First-principles data

According to r²SCAN, ordered Rb0.5K1.5S (space group No. 115) has an average electron effective mass of 0.37 mₑ.
According to r²SCAN, TiVGe (space group No. 139) (+2.25% shear strain between [100] and [001]) has an average DOS within approximately ±0.2 eV of the Fermi level of 0.522 states/eV per atom, a strain energy per atom of 2.103 meV per atom and a shear component of the stress tensor of 1.981 GPa.
At the r2SCAN+rVV10 level, Cs2La10Co2I17 (space group No. 12) shows a modulus of the Co atomic spin moment with SO coupling of 0.26 Bohr magnetons.
At the r²SCAN level, CaCuGa2Al (space group No. 119) shows a reflection dip wavelength λ_dip of 400 nm and a minimum reflectance of the dip of 45 %.
At the r²SCAN level, Ti6MnFe (space group No. 139) shows a K0 of 131 GPa.
At the r²SCAN level, åkermanite-type Sr2CuSi2O7 shows an electric field gradient Vzz at Sr of -6.99 ×10²¹ V/m², an EFG asymmetry (Sr) of 0.02, a Sr NQCC (absolute value) of 51.5 MHz, a highest-frequency Sr NQR line of 8.59 MHz, an electric field gradient Vzz at Cu of -19.4 ×10²¹ V/m² and an EFG asymmetry (Cu) of 0.00.
At the r2SCAN+rVV10 level, a neutral interstitial H atom in Hf3VO8 (space group No. 12) (36-atom cell) shows a net spin magnetic moment per cell of 4 Bohr magnetons and a max. atomic spin moment ms of 1.559 Bohr magnetons.
According to HSE06, an interstitial N atom in a-O66.67Si33.33 (remark: this method failed its lab check; a learned potential made the glass; HSE06 spreads holes too much in silica) has a standard deviation of the thermodynamic transition level ε(+1/0) with respect to the VBM, over sites of 0.09 eV, a standard deviation of the thermodynamic transition level ε(0/-1) with respect to the VBM, over sites of 0.52 eV and a standard deviation of the thermodynamic transition level ε(-1/-2) with respect to the VBM, over sites of 0.19 eV.
According to r2SCAN+U+rVV10, KSrMnCl5 (space group No. 15) has an average electron effective mass of 0.47 mₑ.
At the r²SCAN level, Ba3TiTa4O15 (space group No. 7) shows an energy separation ΔE to the next valence band of 0.00 eV.
At the r²SCAN level, Ba4GdSbO8 (space group No. 65) shows a shortest Sb–O bond length of 1.98 Å, a shortest Gd–O bond length of 2.26 Å and a shortest Ba–O bond length of 2.50 Å.
At the HSE06 level, Rb3TaCO8 (space group No. 8) shows a mean distance between the Ta site and its first-shell neighbors of 1.784 Å.
At the r²SCAN level, Rh4PdIn5 (space group No. 123) shows an average net Bader charge per Rh atom of -0.69 e, an average net Bader charge per Pd atom of -0.60 e and an average net Bader charge per In atom of 0.68 e.
At the r²SCAN level, Ti8ZnC4 (space group No. 12) shows an unscreened Drude ħω_p of 2.59 eV, a smallest principal Drude plasma energy ħω_p of 2.14 eV, an energy of the lowest-lying plasmon of 15.19 eV, a solar-weighted absorptance of an optically thick sample of 50 %, a visible transmittance T_vis at a film thickness of 10 nm of 32 % and a spectral width of the hyperbolic regime of 0.00 eV.
At the TASK level, FrPdSe2 (space group No. 63) shows an average DOS within approximately ±0.2 eV of the Fermi level of 0.791 states/eV per atom.
According to PET-OMat-S (machine-learned potential), Hf3TaO (space group No. 221) (+1.5% uniaxial strain along [110]) has a minimum optical phonon frequency ω_min at the Γ point (imaginary modes negative) of 102.3 1/cm.
At the PBEsol level, ZrAuIn (space group No. 186) shows a single-crystal elastic constant C33 of 127.5 GPa, a single-crystal elastic constant C44 of 59.56 GPa, an isotropically averaged Drude plasma energy of 2.336 eV, a ħω_p,ab of 2.458 eV, a c-axis Drude plasma frequency of 2.070 eV and a ρ × λ (directional average) of 35.86 10⁻¹⁶ Ω m².
According to r²SCAN, the ZrRh3/BeTe (001) interface has an interfacial energy γ of 0.50 J/m².
According to r2SCAN+rVV10 with HSE06 band edges, the AgAlTe2 (101)/HfSe3 (001) interface has a valence band lineup (AgAlTe2 measured from HfSe3) of 0.32 eV and a conduction band lineup (AgAlTe2 measured from HfSe3) of 1.45 eV.
According to r²SCAN, scheelite-type LiEuF4 has a formation energy relative to the convex hull of 0.0 meV per atom, a cohesive energy (E_coh) of 4.94 eV atom⁻¹ and a density ρ of 5.21 g/cm3.
At the r²SCAN level, V2CrMn (space group No. 123) shows an EFG asymmetry (Mn) of 0.00, a Mn NQCC (absolute value) of 12.2 MHz and a highest-frequency Mn NQR line of 3.67 MHz.
According to r2SCAN, against HSE06's band edges, substitutional In in silicon has an acceptor ionisation energy (EA − EV) of 0.24 eV and a deepest defect transition level, from the nearer of the VBM and CBM of 0.24 eV.
According to r²SCAN, inverse Heusler Mn2NiGa (space group F-43m) has a magnetization of 0.095 T and a spin polarization at EF of -2 %.
At the r²SCAN level, Ni2CoAl (space group No. 139) shows a number of 3d electrons per nickel atom in filled states of 8.9, a centroid of the occupied Ni 3d PDOS (EF = 0) of -2.19 eV, a number of 3d electrons per cobalt atom in filled states of 7.8, a centroid of the occupied Co 3d PDOS (EF = 0) of -2.29 eV, a number of 3p electrons per aluminum atom in filled states of 2.6 and a centroid of the occupied Al 3p PDOS (EF = 0) of -4.16 eV.
According to r²SCAN, ScPd (space group No. 63) has an electronic density of states at the Fermi level N(EF) of 0.67 per eV per atom.
At the r²SCAN level, Zr2NiRh (space group No. 38) shows an intensity reflection coefficient at 450 nm of 50 %, an intensity reflection coefficient at 550 nm of 54 %, an intensity reflection coefficient at 633 nm of 57 % and an intensity reflection coefficient at 650 nm of 57 %.
According to HSE03, Ru at the vanadium position in rutile vanadium dioxide (space group No. 136) (25% Ru) (remark: doubtful) has a net spin magnetic moment per cell of 1 Bohr magnetons and a max. atomic spin moment ms of 1.488 Bohr magnetons.
At the r2SCAN+rVV10 level, Sn7Te2Cl10 (space group No. 1) shows an atomic volume of 28.6 Å^3/atom.
According to r²SCAN, Sr2ZnSe2F2 (space group No. 115) has an atomic volume of 20.7 Å^3/atom.
According to r²SCAN, Ba5SrZn6 (space group Cmmm) has a shortest Sr–Zn bond length of 3.43 Å and a shortest Ba–Zn bond length of 3.46 Å.
According to r²SCAN, ScTi6Ge4 (space group No. 166) has an average Bader volume of Sc of 12.0 Å3, an average Bader volume of Ti of 12.5 Å3 and an average Bader volume of Ge of 24.9 Å3.
According to HSE06, C22H24Cl2Cu2F2N4O12 (space group No. 2) has a max. abs. magnetic moment per Cu atom (within atomic spheres) of 0.69 Bohr magnetons.